Calculated properties

YAuO3 (P21/m, #11), at 300 K by r²SCAN → 3rd-order/2nd-order force ratio in percent for thermal displacements with classical statistics 15, four-phonon scattering as a percentage of all scattering of heat-carrying phonons 4, 100 × κC/(κP + κC) 1
Ca4MgCu (F-43m) by r²SCAN (remark: metallic, and in good metals electrons carry most of the heat) → bulk modulus divided by modulus of rigidity 2.29, longitudinal sound velocity vL 4.43 km/s, transverse sound velocity 2.33 km/s, mean acoustic wave velocity 2.60 km/s, θD 244 K, glass limit of κ_lat 0.50 W m-1 K-1
C10H28Cl2N2O2S2 (P-1, #2) by r2SCAN+rVV10 → average net Bader charge per C atom -0.02 e, average net Bader charge per H atom 0.15 e, average net Bader charge per O atom -1.35 e, average net Bader charge per N atom -1.17 e, average net Bader charge per S atom 1.27 e, average net Bader charge per Cl atom -0.78 e
W3RuIr2(101) (P4/mmm, #123), 5.4 Å film by HSE12s → theoretical Eg 0.0 eV
Cs2(SH)I (P21/m, #11) by r2SCAN+rVV10 → average electron effective mass 0.51 m_e
Rh6PtCu (C2/m, #12) by r²SCAN → Cu-site Vzz 0.67 ×10²¹ V/m², Cu-site field-gradient asymmetry parameter 0.65, unsigned quadrupole coupling constant (QCC) of Cu 3.55 MHz, Cu NQR frequency ν_NQR (highest line) 1.90 MHz
HfPdGeSi (Pmn21, #31) by vdW-DF-C09 → theoretical Eg 0.0 eV
PdSb2O6 (P-31m, #162) by r2SCAN and HSE06 → frequency of the highest polar LO mode 695 cm^-1